Computed values

## YZrNi₂ (Amm2)
DFT-r2SCAN results
E_hull: 53 meV atom⁻¹
cohesive energy: 5.14 eV atom⁻¹
density of states at the Fermi energy: 0.74 per eV per atom
bare Sommerfeld coefficient: 6.96 mJ/(mol K²)
ρ: 6.82 g cm⁻³

## VPd₂Ag (P4/mmm)
DFT-r2SCAN results
E_hull: 37 meV atom⁻¹
cohesive energy: 4.13 eV atom⁻¹
density of states at the Fermi energy: 0.83 per eV per atom
bare Sommerfeld coefficient: 7.88 mJ/(mol K²)
ρ: 10.1 g cm⁻³

## WRh₃Pt (P1̄)
DFT-r2SCAN results
E_hull: 78 meV atom⁻¹
cohesive energy: 6.18 eV atom⁻¹
density of states at the Fermi energy: 0.97 per eV per atom
bare Sommerfeld coefficient: 11.40 mJ/(mol K²)
ρ: 15.88 g cm⁻³
ΔEf with SOC: -0.178 eV atom⁻¹

## SrAg₂In₃ (C2/m)
DFT-r2SCAN results
E_hull: 29 meV atom⁻¹
cohesive energy: 2.77 eV atom⁻¹
density of states at the Fermi energy: 0.33 per eV per atom
bare Sommerfeld coefficient: 4.68 mJ/(mol K²)
ρ: 7.14 g cm⁻³

## Mg₂PtCu (Pmmm)
DFT-r2SCAN results
E_hull: 75 meV atom⁻¹
cohesive energy: 3.73 eV atom⁻¹
density of states at the Fermi energy: 0.28 per eV per atom
bare Sommerfeld coefficient: 2.68 mJ/(mol K²)
ρ: 8.29 g cm⁻³
ΔEf with SOC: -0.463 eV atom⁻¹

## Nb₂Ru₅Ge (Pbam)
DFT-r2SCAN results
E_hull: 0.0 meV atom⁻¹
cohesive energy: 6.38 eV atom⁻¹
density of states at the Fermi energy: 0.65 per eV per atom
bare Sommerfeld coefficient: 12.32 mJ/(mol K²)
ρ: 10.92 g cm⁻³

## Y₂Mg₁₇Ru₄ (I4̄2m)
DFT-r2SCAN results
E_hull: 76 meV atom⁻¹
cohesive energy: 2.76 eV atom⁻¹
density of states at the Fermi energy: 0.51 per eV per atom
bare Sommerfeld coefficient: 27.8 mJ/(mol K²)
ρ: 3.36 g cm⁻³

## LaPd₉In₂ (P4/mmm)
DFT-r2SCAN results
E_hull: 28 meV atom⁻¹
cohesive energy: 4.38 eV atom⁻¹
density of states at the Fermi energy: 0.54 per eV per atom
bare Sommerfeld coefficient: 15.2 mJ/(mol K²)
ρ: 10.88 g cm⁻³

## CsK2CeCl8 (P2/m)
r²SCAN+rVV10 results
E_hull: 39 meV atom⁻¹
cohesive energy: 3.61 eV atom⁻¹
density of states at the Fermi energy: 0.09 per eV per atom
bare Sommerfeld coefficient: 2.6 mJ/(mol K²)
ρ: 2.98 g cm⁻³

## CaSc₂AlO (P4/mmm)
DFT-r2SCAN results
E_hull: 79 meV atom⁻¹
cohesive energy: 4.76 eV atom⁻¹
density of states at the Fermi energy: 0.49 per eV per atom
bare Sommerfeld coefficient: 5.80 mJ/(mol K²)
ρ: 3.14 g cm⁻³

## Co (P4132)
DFT-r2SCAN results
E_hull: 60 meV atom⁻¹
cohesive energy: 4.67 eV atom⁻¹
density of states at the Fermi energy: 0.71 per eV per atom
bare Sommerfeld coefficient: 1.67 mJ/(mol K²)
ρ: 8.97 g cm⁻³
measured: Co (P63/mmc): cohesive energy 439 kJ/mol (enthalpy of atomisation), Sommerfeld coefficient 4.73 mJ/(mol K²) (low-temperature specific heat); Co (α, hcp, P63/mmc): density 8.9 g/cm³ (293 K)

## Sc₄ON (Imma)
DFT-r2SCAN results
E_hull: 85 meV atom⁻¹
cohesive energy: 5.72 eV atom⁻¹
density of states at the Fermi energy: 0.68 per eV per atom
bare Sommerfeld coefficient: 9.60 mJ/(mol K²)
ρ: 3.71 g cm⁻³

## YZr₂Nb (P4/mmm)
DFT-r2SCAN results
E_hull: 140 meV atom⁻¹
cohesive energy: 5.34 eV atom⁻¹
density of states at the Fermi energy: 1.17 per eV per atom
bare Sommerfeld coefficient: 11.00 mJ/(mol K²)
ρ: 6.28 g cm⁻³

## Mg₈Ir₂Bi (Cm)
DFT-r2SCAN results
E_hull: 106 meV atom⁻¹
cohesive energy: 2.97 eV atom⁻¹
density of states at the Fermi energy: 0.32 per eV per atom
bare Sommerfeld coefficient: 8.2 mJ/(mol K²)
ρ: 6.01 g cm⁻³
ΔEf with SOC: -0.210 eV atom⁻¹

## Sc₈Ni₂Ru (C2/m)
DFT-r2SCAN results
E_hull: 0.0 meV atom⁻¹
cohesive energy: 4.68 eV atom⁻¹
density of states at the Fermi energy: 1.10 per eV per atom
bare Sommerfeld coefficient: 28.5 mJ/(mol K²)
ρ: 4.44 g cm⁻³

## Ti₆Co₅Pt (Immm)
DFT-r2SCAN results
E_hull: 13 meV atom⁻¹
cohesive energy: 5.28 eV atom⁻¹
density of states at the Fermi energy: 0.68 per eV per atom
bare Sommerfeld coefficient: 19.3 mJ/(mol K²)
ρ: 7.79 g cm⁻³
ΔEf with SOC: -0.496 eV atom⁻¹

## Ni₄Ge₃As₉ (Cm)
DFT-r2SCAN results
E_hull: 53 meV atom⁻¹
cohesive energy: 3.67 eV atom⁻¹
density of states at the Fermi energy: 0.26 per eV per atom
bare Sommerfeld coefficient: 9.8 mJ/(mol K²)
ρ: 6.57 g cm⁻³

## TiMnIrZn (F-43m)
DFT-r2SCAN results
E_hull: 29 meV atom⁻¹
cohesive energy: 4.64 eV atom⁻¹
density of states at the Fermi energy: 0.59 per eV per atom
bare Sommerfeld coefficient: 5.52 mJ/(mol K²)
ρ: 10.43 g cm⁻³
ΔEf with SOC: -0.512 eV atom⁻¹

## Eu3Al2P4 (C2/c)
DFT-r2SCAN results
E_hull: 0.0 meV atom⁻¹
cohesive energy: 4.23 eV atom⁻¹
density of states at the Fermi energy: 0.07 per eV per atom
bare Sommerfeld coefficient: 1.44 mJ/(mol K²)
ρ: 4.97 g cm⁻³
measured: Eu3Al2P4 (phase not stated): density 4.858 g/cm³ (single crystal, 200 K, X-ray density, X-ray diffraction)

## Ag₆ZnAl (P6̄m2)
DFT-r2SCAN results
E_hull: 31 meV atom⁻¹
cohesive energy: 2.81 eV atom⁻¹
density of states at the Fermi energy: 0.29 per eV per atom
bare Sommerfeld coefficient: 5.36 mJ/(mol K²)
ρ: 9.29 g cm⁻³

## RuZn2Ga (P21/m)
DFT-r2SCAN results
E_hull: 48 meV atom⁻¹
cohesive energy: 3.24 eV atom⁻¹
density of states at the Fermi energy: 0.26 per eV per atom
bare Sommerfeld coefficient: 2.40 mJ/(mol K²)
ρ: 9.06 g cm⁻³

## Sc₅Mg₄Au (P4/mmm)
DFT-r2SCAN results
E_hull: 32 meV atom⁻¹
cohesive energy: 3.25 eV atom⁻¹
density of states at the Fermi energy: 0.76 per eV per atom
bare Sommerfeld coefficient: 17.9 mJ/(mol K²)
ρ: 3.86 g cm⁻³
ΔEf with SOC: -0.217 eV atom⁻¹

## Zr₆CoS₂ (Pnnm)
DFT-r2SCAN results
E_hull: 0.0 meV atom⁻¹
cohesive energy: 5.88 eV atom⁻¹
density of states at the Fermi energy: 0.80 per eV per atom
bare Sommerfeld coefficient: 17.01 mJ/(mol K²)
ρ: 6.52 g cm⁻³

## PtTi₃Te₆ (R3̄)
DFT-r2SCAN results
E_hull: 104 meV atom⁻¹
cohesive energy: 4.04 eV atom⁻¹
density of states at the Fermi energy: 0.49 per eV per atom
bare Sommerfeld coefficient: 11.5 mJ/(mol K²)
ρ: 7.31 g cm⁻³
ΔEf with SOC: -0.687 eV atom⁻¹

## ScTi3Ni4 (R-3m)
DFT-r2SCAN results
E_hull: 51 meV atom⁻¹
cohesive energy: 4.96 eV atom⁻¹
density of states at the Fermi energy: 0.70 per eV per atom
bare Sommerfeld coefficient: 13.28 mJ/(mol K²)
ρ: 6.22 g cm⁻³

## Ag₆SnF₁₂ (R3̄)
DFT-r2SCAN results
E_hull: 5 meV atom⁻¹
cohesive energy: 3.27 eV atom⁻¹
density of states at the Fermi energy: 0.44 per eV per atom
bare Sommerfeld coefficient: 19.6 mJ/(mol K²)
ρ: 5.74 g cm⁻³
ΔEf with SOC: -1.640 eV atom⁻¹

## Sc₄PdPtCu₂ (R3̄m)
DFT-r2SCAN results
E_hull: 3 meV atom⁻¹
cohesive energy: 4.92 eV atom⁻¹
density of states at the Fermi energy: 0.67 per eV per atom
bare Sommerfeld coefficient: 12.64 mJ/(mol K²)
ρ: 7.27 g cm⁻³
ΔEf with SOC: -0.712 eV atom⁻¹

## BaIrGa₆ (P4/mmm)
DFT-r2SCAN results
E_hull: 26 meV atom⁻¹
cohesive energy: 3.75 eV atom⁻¹
density of states at the Fermi energy: 0.35 per eV per atom
bare Sommerfeld coefficient: 6.64 mJ/(mol K²)
ρ: 7.77 g cm⁻³
ΔEf with SOC: -0.475 eV atom⁻¹

## BiScS₂ (P3m1)
r²SCAN+rVV10 results
E_hull: 77 meV atom⁻¹
cohesive energy: 4.63 eV atom⁻¹
density of states at the Fermi energy: 0.14 per eV per atom
bare Sommerfeld coefficient: 1.36 mJ/(mol K²)
ρ: 5.58 g cm⁻³
ΔEf with SOC: -1.402 eV atom⁻¹

## Fe₂PdPt (P4/mmm)
DFT-r2SCAN results
E_hull: 1 meV atom⁻¹
cohesive energy: 5.02 eV atom⁻¹
density of states at the Fermi energy: 0.61 per eV per atom
bare Sommerfeld coefficient: 5.72 mJ/(mol K²)
ρ: 12.43 g cm⁻³
ΔEf with SOC: -0.231 eV atom⁻¹

## Sr₂TiPt₄Ga₃ (P4̄m2)
DFT-r2SCAN results
E_hull: 33 meV atom⁻¹
cohesive energy: 4.86 eV atom⁻¹
density of states at the Fermi energy: 0.42 per eV per atom
bare Sommerfeld coefficient: 10.0 mJ/(mol K²)
ρ: 10.24 g cm⁻³
ΔEf with SOC: -0.896 eV atom⁻¹

## Ca₂RhCu (Amm2)
DFT-r2SCAN results
E_hull: 44 meV atom⁻¹
cohesive energy: 3.64 eV atom⁻¹
density of states at the Fermi energy: 0.37 per eV per atom
bare Sommerfeld coefficient: 3.44 mJ/(mol K²)
ρ: 4.49 g cm⁻³